rhombohedral AuGaSTe in R3m, #160, at 0.5 GPa by PBE+D3(BJ) -> electronic DOS in a window of about ±0.2 eV centered on the Fermi energy 0.117 states/eV per atom
AlB2-type TiB2 in P6/mmm, +1% biaxial strain in the (0001) plane by WC -> electronic DOS in a window of about ±0.2 eV centered on the Fermi energy 0.129 states/eV per atom
TaWNb2 in F-43m by DFT (r2SCAN) -> electronic DOS in a window of about ±0.2 eV centered on the Fermi energy 1.037 states/eV per atom, average Fermi velocity 6.189 10⁵ m/s
Ti2WRu3 in P4/mmm by DFT (PBEsol) -> electronic DOS in a window of about ±0.2 eV centered on the Fermi energy 0.638 states/eV per atom, arithmetic mean of the Voigt and Reuss shear moduli 114.0 GPa, Young's modulus (Voigt–Reuss–Hill average) 299.0 GPa, second-order elastic constant C11 450.3 GPa, second-order elastic constant C12 146.9 GPa, second-order elastic constant C13 199.4 GPa